Computed values

TiCrB3 [Cmcm, No. 63] | r²SCAN with spin–orbit coupling | orbital moment μ_L of Cr with magnetisation parallel to [0 3 −1] -0.012 Bohr magnetons
VRuGe [P-3m1] | r²SCAN with spin–orbit coupling | Ru orbital moment for magnetization along the c axis 0.010 Bohr magnetons
Ni5Pt2Cu2 [C2/m, No. 12] | r²SCAN with spin–orbit coupling | platinum orbital moment m_orb for the [−0.22 0 1] spin direction 0.085 Bohr magnetons | platinum orbital moment m_orb for the [0.82 0 1] spin direction 0.094 Bohr magnetons | copper orbital moment m_orb for the [0.82 0 1] spin direction -0.004 Bohr magnetons
MgCrIn5 [P4/mmm, No. 123] | r²SCAN with spin–orbit coupling | Cr orbital moment for magnetization along the c axis -0.033 Bohr magnetons | orbital magnetic moment of chromium with spins along the a axis -0.024 Bohr magnetons
Fe2Co [I4/mmm, No. 139] | r²SCAN with spin–orbit coupling | orbital magnetic moment of cobalt with spins along the a axis 0.062 Bohr magnetons
Hf3ZrCo2 [Fmm2, No. 42] | r²SCAN with spin–orbit coupling | orbital magnetic moment of cobalt with spins along the a axis 0.051 Bohr magnetons
KTiVF6 [C2/c, No. 15] | r²SCAN with spin–orbit coupling | orbital moment μ_L of Ti with magnetisation parallel to [1 0 −2] -0.006 Bohr magnetons | orbital moment μ_L of V with magnetisation parallel to [1 0 −2] -0.028 Bohr magnetons | titanium orbital moment m_orb for the [1 0 0.12] spin direction -0.020 Bohr magnetons | vanadium orbital moment m_orb for the [1 0 0.12] spin direction -0.026 Bohr magnetons
Zr5NbMn6 [Immm, No. 71] | r²SCAN with spin–orbit coupling | Nb orbital magnetic moment (spin quantization axis along b) -0.020 Bohr magnetons | Nb orbital moment for magnetization along the c axis -0.023 Bohr magnetons
YCoRh2B [P4/mmm, No. 123] | r²SCAN with spin–orbit coupling | Co orbital moment for magnetization along the c axis 0.073 Bohr magnetons | orbital magnetic moment of cobalt with spins along the a axis 0.027 Bohr magnetons
NbFeNiGa [I-4m2, No. 119] | r²SCAN with spin–orbit coupling | Fe orbital moment for magnetization along the c axis 0.028 Bohr magnetons | Ni orbital moment for magnetization along the c axis 0.015 Bohr magnetons | orbital magnetic moment of nickel with spins along the a axis 0.005 Bohr magnetons
WCo3Ni4 [I4/mmm, No. 139] | r²SCAN with spin–orbit coupling | Ni orbital moment for magnetization along the c axis 0.033 Bohr magnetons | orbital magnetic moment of nickel with spins along the a axis 0.030 Bohr magnetons
(NH4)2NaVF6 [C2/m] | r²SCAN with spin–orbit coupling | V orbital magnetic moment (spin quantization axis along b) -0.043 Bohr magnetons
MgCoGa [I4mm] | r²SCAN with spin–orbit coupling | orbital magnetic moment of cobalt with spins along the a axis 0.064 Bohr magnetons
VCrRuGa [F-43m] | r²SCAN with spin–orbit coupling | orbital magnetic moment of vanadium with spins along the a axis -0.010 Bohr magnetons | orbital magnetic moment of chromium with spins along the a axis 0.005 Bohr magnetons | orbital magnetic moment of ruthenium with spins along the a axis 0.016 Bohr magnetons
SrY2MnN4 [Cmcm] | r²SCAN with spin–orbit coupling | Mn orbital magnetic moment (spin quantization axis along b) -0.017 Bohr magnetons | orbital magnetic moment of manganese with spins along the a axis -0.013 Bohr magnetons
Mn2CoSi [I4/mmm, No. 139] | r²SCAN with spin–orbit coupling | Co orbital moment for magnetization along the c axis 0.028 Bohr magnetons
CoNi9Pt2 [P4/mmm, No. 123] | r²SCAN with spin–orbit coupling | Co orbital moment for magnetization along the c axis 0.065 Bohr magnetons | orbital moment μ_L of Co with magnetisation parallel to [110] 0.072 Bohr magnetons
FeNiRh4Al2 [P4/mmm] | r²SCAN with spin–orbit coupling | Fe orbital moment for magnetization along the c axis 0.048 Bohr magnetons | Ni orbital moment for magnetization along the c axis 0.079 Bohr magnetons | Rh orbital moment for magnetization along the c axis 0.025 Bohr magnetons | orbital magnetic moment of iron with spins along the a axis 0.046 Bohr magnetons | orbital magnetic moment of nickel with spins along the a axis 0.068 Bohr magnetons | orbital magnetic moment of rhodium with spins along the a axis 0.024 Bohr magnetons
Nb2CoPt5 [Amm2, No. 38] | r²SCAN with spin–orbit coupling | orbital magnetic moment of cobalt with spins along the a axis 0.063 Bohr magnetons
VMnCo2 [P4/mmm, No. 123] | r²SCAN with spin–orbit coupling | V orbital moment for magnetization along the c axis -0.024 Bohr magnetons | Co orbital moment for magnetization along the c axis 0.067 Bohr magnetons | orbital magnetic moment of vanadium with spins along the a axis -0.025 Bohr magnetons | orbital magnetic moment of cobalt with spins along the a axis 0.060 Bohr magnetons
ScCoH3 [Cmcm, No. 63] | r²SCAN with spin–orbit coupling | orbital moment μ_L of Co with magnetisation parallel to [1 0 0] 0.027 Bohr magnetons | Co orbital moment for magnetization along the c axis 0.036 Bohr magnetons
MgTiI4 [P2/m, No. 10] | r²SCAN with spin–orbit coupling | Ti orbital magnetic moment (spin quantization axis along b) -0.013 Bohr magnetons
Rb2TcBr6 [Fm-3m, No. 225] | r²SCAN with spin–orbit coupling | Br orbital moment for magnetization along the c axis 0.002 Bohr magnetons | orbital magnetic moment of bromine with spins along the a axis 0.002 Bohr magnetons
Y2Cr2O7 [I41/a, No. 88] | r²SCAN with spin–orbit coupling | Cr orbital moment for magnetization along the c axis -0.031 Bohr magnetons
Nb2Fe3Sn [P63/mmc, No. 194] | r²SCAN with spin–orbit coupling | orbital magnetic moment of niobium with spins along the a axis -0.008 Bohr magnetons
BaLaNiTe3 [Cmcm, No. 63] | r²SCAN with spin–orbit coupling | Ni orbital moment for magnetization along the c axis 0.029 Bohr magnetons | orbital moment μ_L of Ni with magnetisation parallel to [1 0 0] 0.017 Bohr magnetons
TiCr2Mn3 [P4/mmm] | r²SCAN with spin–orbit coupling | Ti orbital moment for magnetization along the c axis -0.013 Bohr magnetons
Hf2VAl3 [P63/mmc, No. 194] | r²SCAN with spin–orbit coupling | V orbital moment for magnetization along the c axis -0.101 Bohr magnetons | orbital magnetic moment of vanadium with spins along the a axis -0.057 Bohr magnetons
MgRu2Sn [Fm-3m, No. 225] | r²SCAN with spin–orbit coupling | orbital magnetic moment of ruthenium with spins along the a axis 0.035 Bohr magnetons
CrFeAlB2 [Amm2, No. 38] | r²SCAN with spin–orbit coupling | Cr orbital moment for magnetization along the c axis 0.003 Bohr magnetons | Cr orbital magnetic moment (spin quantization axis along b) 0.003 Bohr magnetons
CrTaO4 [P2/c, No. 13] | r²SCAN with spin–orbit coupling | Cr orbital magnetic moment (spin quantization axis along b) -0.032 Bohr magnetons
Zr2FeCu [P4/mmm, No. 123] | r²SCAN with spin–orbit coupling | Fe orbital moment for magnetization along the c axis 0.038 Bohr magnetons